Calculated properties

With DFT (r2SCAN), we obtain for TaNb6Mo3 [P21/m] an average volume of tantalum atoms by Bader partitioning of 18.6 Å^3, an average volume of niobium atoms by Bader partitioning of 16.2 Å^3 and an average volume of molybdenum atoms by Bader partitioning of 18.7 Å^3.
Calculations on Ga3WTi4 [I4/mmm] with DFT (r2SCAN) yield an average volume of titanium atoms by Bader partitioning of 11.1 Å^3, an average volume of tungsten atoms by Bader partitioning of 23.0 Å^3 and an average volume of gallium atoms by Bader partitioning of 19.1 Å^3.
With r2SCAN+rVV10, we obtain for C2H6Se2 [Fdd2] an average volume of carbon atoms by Bader partitioning of 11.4 Å^3, an average volume of hydrogen atoms by Bader partitioning of 6.5 Å^3 and an average volume of selenium atoms by Bader partitioning of 30.4 Å^3.
With r2SCAN+U, we obtain for CrTiTaO6 [P-31c] an average volume of chromium atoms by Bader partitioning of 8.1 Å^3, an average volume of titanium atoms by Bader partitioning of 6.7 Å^3, an average volume of tantalum atoms by Bader partitioning of 8.9 Å^3 and an average volume of oxygen atoms by Bader partitioning of 11.9 Å^3.
With DFT (r2SCAN), we obtain for Al3Gd2Ge4 [Cmce] an average volume of gadolinium atoms by Bader partitioning of 18.0 Å^3, an average volume of aluminum atoms by Bader partitioning of 9.6 Å^3 and an average volume of germanium atoms by Bader partitioning of 27.5 Å^3.
With DFT (r2SCAN), we obtain for KAtO3 [R3m] an average volume of potassium atoms by Bader partitioning of 19.4 Å^3, an average volume of astatine atoms by Bader partitioning of 15.2 Å^3 and an average volume of oxygen atoms by Bader partitioning of 16.5 Å^3.
Calculations on FeSc3Si3 [Pnma] with DFT (r2SCAN) yield an average volume of scandium atoms by Bader partitioning of 11.4 Å^3, an average volume of iron atoms by Bader partitioning of 16.3 Å^3 and an average volume of silicon atoms by Bader partitioning of 22.4 Å^3.
With r2SCAN+U, we obtain for PtCu3O6 [P1] an average volume of copper atoms by Bader partitioning of 8.4 Å^3, an average volume of platinum atoms by Bader partitioning of 11.9 Å^3 and an average volume of oxygen atoms by Bader partitioning of 10.7 Å^3.